Calculated properties

Crystal & Space group & Functional & Mean distance from the Zr site to its 3 nearest neighbours [Å] \\
\hline
ZrTa3C2 & C2/m & r²SCAN & 2.266 \\